In7P5As2 (R3m, rhombohedral) by DFT (r2SCAN) → unit cell volume (hexagonal axes, Z = 3) 1114 Å³, volume per atom 26.52 Å³
ω-Nb by EAM (force field) → volume of the unit cell (3 atoms) 55.62 Å³, volume per atom 18.54 Å³
FeCo (R-3m) by DFT (PBEsol) → cell volume (hexagonal axes, 6 atoms) 64.37 Å³, volume per atom 10.73 Å³
ZrHf3 (Pmm2, orthorhombic) by DFT (PBEsol) → cell volume V (4 atoms) 87.29 Å³
GeSiO4 (F-43m) by MACE-MPA-0 (machine-learned potential) → unit-cell volume 460.4 Å³, number of atoms in the cell 24
AlSc3O6 (R3, rhombohedral) by DFT (PBE) → unit cell volume (hexagonal axes) 331.0 Å³, number of formula units Z 3
Cd4ZnSeTe4 (R3m) by r2SCAN+rVV10 → unit cell volume (hexagonal axes, 30 atoms) 959.7 Å³, volume per atom 31.99 Å³
Zn3Pb3STe5 (P3m1, trigonal) by PBEsol+D3(BJ) → unit cell volume 404.6 Å³, number of atoms in the cell 12
W3Ta2 (R-3m, rhombohedral) by EAM (force field) → unit cell volume (hexagonal axes, 15 atoms) 248.7 Å³
CdZnO2 (R3m) by DFT (LDA) → conventional cell volume (hexagonal axes) 161.9 Å³, number of atoms in the cell 12
ScRbO2 (P63/mmc, hexagonal) by MS0 → cell volume V 119.2 Å³, number of formula units Z 2
Sn4Pt (Ccce, orthorhombic) by DFT (PBEsol) → unit cell volume (20 atoms) 466.4 Å³
D03 GaFe3 by DFT (r2SCAN) → volume of the unit cell 194.0 Å³, number of atoms in the cell 16
Al4GaSb3As2 (R3m, rhombohedral) by MACE-MPA-0 (machine-learned potential) → cell volume (hexagonal axes) 819.3 Å³, number of formula units Z 3
YTeBr (P4/nmm) by vdW-DF-C09 → volume of the conventional unit cell 161.2 Å³, number of formula units Z 2
TaSbO5 (Pm, monoclinic) by PET-MAD-S 1.6 (machine-learned potential) → volume of the conventional unit cell 95.99 Å³, number of atoms in the cell 7